First-principles data

WC gives MnPtPd2 (P4/mmm, No. 123) a calculated band gap of 0.00 eV. DFT (r2SCAN) predicts that V3W3Al (P-1) has a calculated band gap of 0.00 eV.